Simulation summary

Calculations on ZrGe2O6 (P-31m) with the Bethe-Salpeter equation (on r2SCAN's bands) yield a BSE-calculated electron–hole binding energy of the lowest-lying spin-singlet exciton of 0.781 eV, an E(S_1) − E(T_1) of 12.2 meV, an oscillator strength f of the lowest-energy bright exciton, maximized over light polarization of 0.4 per nm³, a total oscillator strength f_tot of the first bright exciton of 0.28 per nm³, an energy spacing from the lowest singlet exciton (S_1) to the first nondark one of 56 meV and an E(first bright exciton) − E(S_1) of 56 meV.